{"compound": "MoB2S4", "space_group": "R3m", "system": "temperature: 400, grain: 100", "method": "Boltzmann equation in r2SCAN+rVV10", "average κL at 400 K (BTE, r2SCAN) [W/m·K]": 62.67, "r2SCAN BTE phonon thermal conductivity κph in the direction of poorest heat conduction at 400 K [W/m·K]": 2.20, "κL anisotropy (max/min) at 400 K from the r²SCAN phonon BTE": 42.28, "mean relative phonon linewidth at 400 K (BTE, r2SCAN) [%]": 0.40, "wave-like tunneling fraction of the lattice thermal conductivity at 400 K from the Boltzmann transport equation with r2SCAN [%]": 0.00, "κl,avg at T = 400 K and grain size d = 100 nm from r²SCAN Boltzmann transport calculations [W/m·K]": 30.40}